DFT results

| Compound | Space group | Functional | Result |
|---|---|---|---|
| RbCuHF6 | P1 | r²SCAN | m*_h (5° off [1−10]) 14 m_e |
| monoclinic lithium lanthanum tetraphosphate | C2/c, monoclinic | r²SCAN | b-axis hole effective mass 27 m_e; m*_h (24° off [101]) 29 m_e; m*_h (10° off [10−1]) 45 m_e |